r²SCAN run on tetragonal Sr2Cu4GaGe3 (P-4m2, No. 115) finished: Sr 4d PDOS at EF (states/eV/Sr atom) = 0.40, Cu 3d PDOS at EF (states/eV/Cu atom) = 0.15, Ga 4s PDOS at EF (states/eV/Ga atom) = 0.082, Ga 4p PDOS at EF (states/eV/Ga atom) = 0.42, Ge 4s PDOS at EF (states/eV/Ge atom) = 0.042, Ge 4p PDOS at EF (states/eV/Ge atom) = 0.54
r²SCAN run on Y2SeS (R3m) finished: Y 4d PDOS at EF (states/eV/Y atom) = 0.20, Se 4p PDOS at EF (states/eV/Se atom) = 0.015, S 3p PDOS at EF (states/eV/S atom) = 0.014
r²SCAN run on tetragonal TiRu3Ga2 (P4/mmm, No. 123) finished: Ti 3d PDOS at EF (states/eV/Ti atom) = 0.22, Ru 4d PDOS at EF (states/eV/Ru atom) = 1.05, Ga 4s PDOS at EF (states/eV/Ga atom) = 0.011, Ga 4p PDOS at EF (states/eV/Ga atom) = 0.14
r²SCAN run on Ti6FeSi2 (P-62m) finished: Ti 3d PDOS at EF (states/eV/Ti atom) = 0.87, Fe 3d PDOS at EF (states/eV/Fe atom) = 0.75, Si 3p PDOS at EF (states/eV/Si atom) = 0.14
r²SCAN run on monoclinic La2Ga3Ge2 (C2/m, No. 12) finished: La 5d PDOS at EF (states/eV/La atom) = 0.50, La 4f PDOS at EF (states/eV/La atom) = 0.11, Ga 4s PDOS at EF (states/eV/Ga atom) = 0.075, Ga 4p PDOS at EF (states/eV/Ga atom) = 0.17, Ge 4s PDOS at EF (states/eV/Ge atom) = 0.027, Ge 4p PDOS at EF (states/eV/Ge atom) = 0.20
r²SCAN run on Hf6ZnIn (P4/mmm) finished: Hf 5d PDOS at EF (states/eV/Hf atom) = 0.94, Zn 3d PDOS at EF (states/eV/Zn atom) = 0.018, In 5s PDOS at EF (states/eV/In atom) = 0.014, In 5p PDOS at EF (states/eV/In atom) = 0.16
r²SCAN run on orthorhombic La2Mg4PdPt (Amm2, No. 38) finished: La 5d PDOS at EF (states/eV/La atom) = 1.03, La 4f PDOS at EF (states/eV/La atom) = 0.11, Pd 4d PDOS at EF (states/eV/Pd atom) = 0.098, Pt 5d PDOS at EF (states/eV/Pt atom) = 0.13
r²SCAN run on Y3Mg (Immm) finished: Y 4d PDOS at EF (states/eV/Y atom) = 1.08
r²SCAN run on Eu3VO5(OH)3 (P21/m) finished: Eu 5d PDOS at EF (states/eV/Eu atom) = 0.041, Eu 4f PDOS at EF (states/eV/Eu atom) = 4.27, V 3d PDOS at EF (states/eV/V atom) = 0.063, O 2p PDOS at EF (states/eV/O atom) = 0.078, H 1s PDOS at EF (states/eV/H atom) = 0.002
r²SCAN run on orthorhombic Y5W2C7 (Cmmm, No. 65) finished: Y 4d PDOS at EF (states/eV/Y atom) = 0.19, W 5d PDOS at EF (states/eV/W atom) = 0.44, C 2p PDOS at EF (states/eV/C atom) = 0.057
r²SCAN run on Sc2Cr2Ge2C (I4/mmm) finished: Sc 3d PDOS at EF (states/eV/Sc atom) = 0.67, Cr 3d PDOS at EF (states/eV/Cr atom) = 0.90, Ge 4s PDOS at EF (states/eV/Ge atom) = 0.019, Ge 4p PDOS at EF (states/eV/Ge atom) = 0.22, C 2p PDOS at EF (states/eV/C atom) = 0.19
r²SCAN run on orthorhombic La6Zn5Ge (Cmmm, No. 65) finished: La 5d PDOS at EF (states/eV/La atom) = 1.32, La 4f PDOS at EF (states/eV/La atom) = 0.13, Zn 3d PDOS at EF (states/eV/Zn atom) = 0.016, Ge 4s PDOS at EF (states/eV/Ge atom) = 0.032, Ge 4p PDOS at EF (states/eV/Ge atom) = 0.47